DFT results

With DFT (PBEsol), we obtain for FeNi4 (C2/m) a closest atom–atom distance of 2.451 Å.